Calculated properties

formula	symmetry	functional	remark	result
amorphous (In$_{2}$O$_{3}$)$_{0.325}$(ZnO)$_{0.291}$(SnO$_{2}$)$_{0.225}$(WO$_{3}$)$_{0.159}$	-	r²SCAN+rVV10	a learned potential made the glass	density 6.710 g/cm3; elastic modulus (E) 97.488 GPa; average number of nearest neighbors per cation 5.373; average bond length 2.076 Å; formation energy E$_{f}$ -1.836 eV/atom
RbTlPtF$_{6}$	P312	r²SCAN + spin-orbit coupling	-	spin splitting ΔE$_{VB}$ 320 meV; energy separation of the spin-split conduction bands 14 meV; CB spin-splitting coefficient α 0.10 eV Å